First-principles data

At the r²SCAN with HSE06 band edges level, antisite N on the Mo sublattice in Mg3MoN4 in Pmn2_1, No. 31 shows a zero-phonon transition energy for hole capture by the q = -1 defect of 2.54 eV, a Franck–Condon relaxation energy on hole trapping by the -1 charge state of 0.73 eV, a ⟨ħω⟩ (h⁺ capture, initial q = -1) of 61 meV, a Huang–Rhys factor S (lower bound, hole capture, q = -1) of 11.9, a classical hole capture barrier (q = -1) of 1.13 eV and a luminescence peak if a centre of charge -1 captures a hole radiatively of 1.81 eV. According to r²SCAN with HSE06 band edges, an O vacancy in Zn2SnO4 in Cmmm, No. 65 (4j site at (0, 0.28, 0.5)) (remark: further charges may be stable) has a zero-phonon transition energy for hole capture by the q = 0 defect of 1.75 eV, a Franck–Condon relaxation energy on hole trapping by the 0 charge state of 0.83 eV, a ⟨ħω⟩ (h⁺ capture, initial q = 0) of 33 meV, a Huang–Rhys factor S (lower bound, hole capture, q = 0) of 24.8, a classical hole capture barrier (q = 0) of 0.26 eV and a luminescence peak if a centre of charge 0 captures a hole radiatively of 0.92 eV. According to r²SCAN+rVV10 with HSE06 band edges, an Al vacancy in Al2Se3 in Cc, No. 9 (crystallographic site 4a located at 0, 0.08, 0) (remark: further charges may be stable) has a zero-phonon transition energy for hole capture by the q = -2 defect of 1.81 eV, a Franck–Condon relaxation energy on hole trapping by the -2 charge state of 0.89 eV, a ⟨ħω⟩ (h⁺ capture, initial q = -2) of 13 meV, a Huang–Rhys factor S (lower bound, hole capture, q = -2) of 68.3, a classical hole capture barrier (q = -2) of 0.23 eV and a luminescence peak if a centre of charge -2 captures a hole radiatively of 0.91 eV. At the r²SCAN with HSE06 band edges level, a Hf vacancy in CeHf3O8 in P-1, No. 2 (Wyckoff position 2i (0.23, 0.71, 0.99)) (remark: further charges may be stable) shows a ZPL position for electron capture by a center of charge -1 of 2.14 eV, a Franck–Condon relaxation energy on electron trapping by the -1 charge state of 1.37 eV, a peak photon energy emitted if electron capture by the -1 charge state is radiative of 0.76 eV and a PL band width W(300 K) for electron capture by the -1 state of 0.73 eV. According to r²SCAN with HSE06 band edges, a F dopant on an O site in Ti(SeO3)2 in P2_1/c, No. 14 (4e site (0.1, 0.05, 0.75)) has a zero-phonon transition energy for hole capture by the q = 0 defect of 2.83 eV, a Franck–Condon relaxation energy on hole trapping by the 0 charge state of 1.49 eV, a ⟨ħω⟩ (h⁺ capture, initial q = 0) of 50 meV, a classical hole capture barrier (q = 0) of 0.30 eV, a luminescence peak if a centre of charge 0 captures a hole radiatively of 1.34 eV and a luminescence band width at 300 K for capture of a hole by the defect with charge 0 of 0.74 eV. At the r²SCAN with HSE06 band edges level, a Sn dopant on a Bi site in trirutile-type Bi2MgO6 (remark: further charges may be stable) shows a ZPL position for electron capture by a center of charge 0 of 0.52 eV, a Franck–Condon relaxation energy on electron trapping by the 0 charge state of 0.55 eV, an average phonon energy for electron capture in charge state 0 of 52 meV, a lower limit of the Huang-Rhys parameter for electron capture at q = 0 of 10.5 and a classical energy barrier to non-radiative electron capture by the defect in charge state 0 of 0.00 eV. According to r²SCAN+rVV10 with HSE06 band edges, a vanadium dopant on a Ta site in AgCu2TaSe4 in P-42m, No. 111 has a zero-phonon transition energy for hole capture by the q = -1 defect of 1.72 eV, a Franck–Condon relaxation energy on hole trapping by the -1 charge state of 0.10 eV, a ⟨ħω⟩ (h⁺ capture, initial q = -1) of 27 meV, a Huang–Rhys factor S (lower bound, hole capture, q = -1) of 3.6, a classical hole capture barrier (q = -1) of 6.91 eV and a luminescence peak if a centre of charge -1 captures a hole radiatively of 1.62 eV. At the r²SCAN+rVV10 with HSE06 band edges level, a Ga vacancy in CaGa2Se4 in I422, No. 97 shows a ZPL position for electron capture by a center of charge -2 of 0.94 eV, a Franck–Condon relaxation energy on electron trapping by the -2 charge state of 0.51 eV, an average phonon energy for electron capture in charge state -2 of 18 meV, a lower limit of the Huang-Rhys parameter for electron capture at q = -2 of 27.9, a classical energy barrier to non-radiative electron capture by the defect in charge state -2 of 0.09 eV and a peak photon energy emitted if electron capture by the -2 charge state is radiative of 0.43 eV.